Simulation summary

- SrCa2Mg2In2 (space group R-3m): r²SCAN elastic constant C11 75.2 GPa, elastic constant C12 16.6 GPa, elastic constant C13 12.3 GPa, elastic constant C33 40.7 GPa, elastic constant C44 23.0 GPa, elastic constant C14 -3.0 GPa
- Ag2MgPdF6 (space group C2/m): r²SCAN (remark: elastically unstable) elastic constant C11 82.5 GPa, elastic constant C12 43.8 GPa, elastic constant C13 49.2 GPa, elastic constant C22 108 GPa, elastic constant C23 79.4 GPa, elastic constant C33 149 GPa
- Cd2V2O7 (space group P-1): r²SCAN elastic constant C11 187 GPa, elastic constant C12 89.1 GPa, elastic constant C13 98.5 GPa, elastic constant C22 186 GPa, elastic constant C23 72.0 GPa, elastic constant C33 140 GPa
- NbO(PO4) (space group Pna21): r²SCAN elastic constant C44 80.5 GPa, elastic constant C55 46.0 GPa, elastic constant C66 35.9 GPa
- TiBr3 (space group P-1): r2SCAN+U+rVV10 elastic constant C45 0.0 GPa, elastic constant C46 1.1 GPa, elastic constant C56 0.0 GPa
- La6As2TeSe3 (space group C2/m): r2SCAN+rVV10 elastic constant C11 162 GPa, elastic constant C12 22.6 GPa, elastic constant C13 27.2 GPa, elastic constant C22 121 GPa, elastic constant C23 70.2 GPa, elastic constant C33 114 GPa
- Ba2IrZn2 (space group C2/m): r²SCAN elastic constant C11 50.6 GPa, elastic constant C12 23.5 GPa, elastic constant C13 15.2 GPa, elastic constant C22 54.9 GPa, elastic constant C23 21.6 GPa, elastic constant C33 36.1 GPa
- SrMgAu (space group Pnma): r²SCAN elastic constant C44 25.7 GPa, elastic constant C55 16.2 GPa, elastic constant C66 23.5 GPa
- Y4SbAs2Te (space group P2/m): r2SCAN+rVV10 elastic constant C46 20.7 GPa
- LaNi3PdGa (space group P2/m): r²SCAN elastic constant C46 16.5 GPa
- Y2CoGa3 (space group Cm): r²SCAN elastic constant C44 55.6 GPa, elastic constant C55 50.4 GPa, elastic constant C66 69.6 GPa, elastic constant C15 -2.1 GPa, elastic constant C25 5.1 GPa, elastic constant C35 16.0 GPa
- YFe11Si (space group C2/m): r²SCAN elastic constant C46 -3.0 GPa
- Ca2Pt4GaGe3 (space group P-4m2): r²SCAN (remark: elastically unstable) elastic constant C11 151 GPa, elastic constant C12 75.9 GPa, elastic constant C13 116 GPa, elastic constant C33 185 GPa, elastic constant C44 41.5 GPa, elastic constant C66 -11.1 GPa
- Sn8O5(PO4)2 (space group C2/m): r²SCAN elastic constant C11 63.4 GPa, elastic constant C12 27.5 GPa, elastic constant C13 11.2 GPa, elastic constant C22 65.1 GPa, elastic constant C23 17.8 GPa, elastic constant C33 39.6 GPa
- Ti3Ni2Pd2As4 (space group Pm): r²SCAN elastic constant C44 63.4 GPa, elastic constant C55 63.1 GPa, elastic constant C66 76.1 GPa, elastic constant C15 -0.7 GPa, elastic constant C25 2.4 GPa, elastic constant C35 -8.1 GPa
- Co7(HPO4)4(PO4)2 (space group P-1): r2SCAN+U elastic constant C11 212 GPa, elastic constant C12 83.4 GPa, elastic constant C13 68.6 GPa, elastic constant C22 200 GPa, elastic constant C23 83.5 GPa, elastic constant C33 165 GPa